DFT results

| compound | space group | theory | width of the photon-energy range with indefinite permittivity [eV] | chroma C* | lightness in CIE L*a*b* colour space | colour coordinate a* | b* component in CIE L*a*b* color space | minimum plasma frequency over polarization directions [eV] |
|---|---|---|---|---|---|---|---|---|
| Nb5Si3 (pentaniobium trisilicide) | I4/mcm | r2SCAN | 0.00 | 4 | 76 | 3 | 3 | 3.65 |
| AlFeNb6 | Pm-3 | r2SCAN | 0.00 | 4 | 84 | 0.00 | 4 | 2.95 |